Heusler LiPd2Ge / vdW-DF3-opt2 / unit cell volume (16 atoms): 219.5 Å³